Calculated properties

compound & symmetry & system & theory & surface IP [eV] \\
\hline
AgAsF7 & Pnma & (010) face, terminated by 2 F over AgAsF3, from the bulk band edges & HSE & 10.3 \\
calcium orthostannate (Ca2SnO4) & Pbam & (100) face, t_film = 8.6 Å & r2SCAN+rVV10 & 5.8 \\
Sr2CdAs2 (strontium cadmium arsenide) & Cmc21 & (130) face & r2SCAN+rVV10 & 3.5 \\
tetragonal AuCsI3 perovskite & - & (001) face, terminated by a half-occupied layer of Cs over I, from the bulk band edges & HSE & 5.0 \\